Calculated properties

[optB88-vdW] (110) cubic HfZrMoZn surface (F-43m), 4.7 Å slab: WF = 4.29 eV
[r2SCAN meta-GGA] triclinic Na4IrO5 (P-1): magnitude of ms(Ir) with SOC = 1.02 μ_B
[r2SCAN meta-GGA] tetragonal NbRuPtZn (I-4m2): interband imaginary permittivity ε″ at 0.5 eV = 17, interband imaginary permittivity ε″ at 0.75 eV = 16, interband imaginary permittivity ε″ at 1 eV = 19, interband imaginary permittivity ε″ at 1.25 eV = 20, interband imaginary permittivity ε″ at 1.5 eV = 26, interband imaginary permittivity ε″ at 2 eV = 29
[r2SCAN meta-GGA] hexagonal TiCrB4 (P6/mmm): R(450 nm) = 49 %, R(550 nm) = 52 %, R(633 nm) = 54 %, R(650 nm) = 54 %
[r2SCAN meta-GGA] monoclinic Ho4Pd4Ga16H (Cm), ISPIN = 1: heat of formation = -0.55 eV per atom
[r²SCAN+rVV10] orthorhombic Tb(HSeO3)(SeO3)·2H2O (P212121) (remark: 4f levels left out): energy above the convex hull = 0.0 meV atom⁻¹, ρ = 4.14 g/cm^3
[HSE06+BSE] rhombohedral LaPO3 (R3m), in the LaAsO3 lattice (remark: doubtful): exciton binding energy (lowest direct state) = 1.297 eV, excitation energy of the lowest-lying bright excitonic state = 3.402 eV, 589 nm refractive index with excitonic contributions included = 1.929
[DFT (PBEsol)] orthorhombic CuInSSe (I212121), uniaxial strain ε = -1.5% along [001]: lowest zone-center optical phonon frequency (negative if imaginary) = 60.65 cm⁻¹